Computed values

Crystal  Symmetry  Theory  Result
InGaGeAs$_2$  Imm2  r2SCAN+rVV10  volume of the conventional unit cell 493.8 Å³; number of formula units Z 4; volume per atom 24.69 Å³
Mn4Ni8Ga3Ge  R-3m  r2SCAN  volume of the conventional unit cell (hexagonal axes) 576.5 Å³; number of atoms in the cell 48; volume per atom 12.01 Å³
KCaScF$_6$  P-6  LDA  volume of the conventional unit cell (Z = 1) 102.9 Å³; volume per atom 11.43 Å³
OsTe$_2$  Pa-3  PBEsol  volume of the conventional unit cell 261.2 Å³; number of formula units Z 4